Computed values

When electrons in Ba3Zr2S7 (space group I4/mmm) is calculated with HSE06 with spin–orbit coupling, the highest power factor over relaxation time (300 K) is 6.3 ×10¹⁰ W/(m K² s), the highest power factor over relaxation time (600 K) is 16 ×10¹⁰ W/(m K² s) and the highest power factor over relaxation time (900 K) is 24 ×10¹⁰ W/(m K² s).